DFT (r2SCAN) run on Ta2Se3 (space group #11), +1.2% biaxial strain in the (100) plane finished: maximum first-shell Ta–neighbour separation r_max = 3.128 Å, ε⊥ (normal to the (100) plane) = -0.634 %